Computed values

According to PBEsol, with HSE06's band energies, calcite-type indium(III) borate has a m*_DOS,h (HSE06 bands) of 5.84 mₑ, a basal-plane electron mobility (tetragonal, trigonal or hexagonal crystal) of 82 cm2/V·s, an n-type weighted mobility μ_n(m_d*/m_0)^(3/2) of 22 cm2/V·s and a mobility of electrons along the unique axis c of a uniaxial crystal of 50 cm2/V·s.